DFT results

[r2SCAN] Zr8CuAgGa2 (No. 89): formation energy from the elements = -0.28 eV/atom
[r2SCAN] RhIn4 (No. 123): volume-normalized absorption cross section of a small nanosphere in water (400–700 nm) = 18 μm²/μm³, volume-normalized absorption cross section of a small nanosphere in water (700–1350 nm) = 4.7 μm²/μm³
[r²SCAN+rVV10] U(C2O4)2·2H2O (C2/c): U-projected spin moment magnitude from a calculation with spin-orbit coupling = 1.64 μB, spin contribution to the total magnetic moment with SOC = 1.89 μB per formula unit
[r²SCAN+SOC] shandite-type Pd3Pb2S2 (remark: The undoped crystal's own electrons and holes change the coefficient by 10 μV/K or more up to 10²¹ per cm³ at 300 K, up to 10²¹ at 600 K and up to 10²¹ at 900 K, and the second set's often at heavier doping and lower temperature too. Those values, of which some even have their sign reversed, hang on the overlap, and on giving electrons and holes the same relaxation time. r2SCAN can close a real gap): Seebeck coefficient at zero doping and 300 K with 1/τ(E) ∝ DOS(E) = -40 μV K⁻¹, Seebeck coefficient at zero doping and 600 K with 1/τ(E) ∝ DOS(E) = -85 μV K⁻¹, Seebeck coefficient at zero doping and 900 K with 1/τ(E) ∝ DOS(E) = -102 μV K⁻¹
[r²SCAN+U] BiCr(PO4)2 (No. 164): energy above hull (E_hull) = 67 meV atom⁻¹, theoretical density = 5.07 g/cm³, heat of formation with spin-orbit effects included = -2.214 eV/atom
[r²SCAN+rVV10] Zr2TiO6 (Pbcn): shear modulus = 85 GPa, Young's modulus E = 222 GPa
[r2SCAN] CaNb2Ga4 (I4/mmm): absolute value of the nuclear quadrupole coupling constant of niobium = 75.4 MHz, highest zero-field quadrupole resonance frequency of the Nb nuclei = 12.6 MHz, Vzz(Ga) = -9.86 ×10²¹ V/m², quadrupole asymmetry parameter for gallium = 0.37, absolute value of the nuclear quadrupole coupling constant of gallium = 40.8 MHz, highest zero-field quadrupole resonance frequency of the Ga nuclei = 20.8 MHz
[r2SCAN] gamma-Li3BN2: mean Bader effective charge QB of Li = 0.88 e, mean Bader effective charge QB of B = 2.10 e, mean Bader effective charge QB of N = -2.37 e